Simulation summary

[r2SCAN+rVV10] Bi4O12SrZn in P21/m, monoclinic: atomic volume = 14.9 A^3/atom
[r2SCAN+rVV10] B2SeS2 in P-4m2: atomic volume = 17.4 A^3/atom
[r2SCAN+rVV10] C15H19AgBrN3O in P-1, triclinic: atomic volume = 9.6 A^3/atom
[r2SCAN+rVV10] AuAs in Imma, no spin: atomic volume = 20.3 A^3/atom
[r²SCAN] TaNbNiPt in P4mm: atomic volume = 15.6 A^3/atom
[PET-OMAD-S (machine-learned potential)] CdHgS4Zn2 in Aem2, orthorhombic: atomic volume = 21.9 A^3/atom
[r2SCAN+U] CaCoMg14O16 in Pmmm, orthorhombic: atomic volume = 9.7 A^3/atom
[r2SCAN+U] Al2CeO6Y in Imm2, orthorhombic: atomic volume = 10.5 A^3/atom